Calculations on ordered In0.6Ga0.4As in I-4m2, #119 with optB88-vdW yield a cell volume (20 atoms) of 552.6 Å³.
Calculations on NiCrS2 in R3m, #160 with r²SCAN yield a unit cell volume (hexagonal axes) of 187.2 Å³ and a number of atoms in the cell of 12.
With r²SCAN+D3(BJ), we obtain for C2H6S2 in P2_12_12_1, #19 a unit-cell volume (40 atoms) of 447.4 Å³ and a volume per atom of 11.18 Å³.
With r²SCAN, we obtain for Zn4Sn2SeS3Cl8 in P2/c, #13 a cell volume of 946.4 Å³ and a number of atoms in the cell of 36.
Calculations on KCo2TcS4 in Cm, #8 with r²SCAN+rVV10 yield a unit cell volume (Z = 2) of 375.8 Å³ and a volume per atom of 23.49 Å³.
Calculations on Cs2CuVTe3S in P-1, #2 with r²SCAN yield a unit-cell volume (Z = 4) of 1165 Å³ and a volume per atom of 36.42 Å³.
With r²SCAN+rVV10, we obtain for Gd2YO3ClF2 in P4/nmm, #129 a unit-cell volume of 265.5 Å³, a number of atoms in the cell of 18 and a volume per atom of 14.75 Å³.
With RPBE, we obtain for Ti3SiO8 in Cmmm, #65 a unit cell volume of 244.2 Å³ and a number of atoms in the cell of 24.